DFT results

Ra2SrSe3 [P-3m1], interstitial Se / r2SCAN+rVV10 with HSE06 band edges (remark: further charges may be stable) / emission width at 300 K (electron capture at charge +2) 0.60 eV
orthorhombic perovskite CaZrO3, vacant O site, site 4c at 0.46 0.25 0.61 / HSE06 hybrid DFT (remark: further charges may be stable) / emission width at 300 K (hole capture at charge +1) 0.64 eV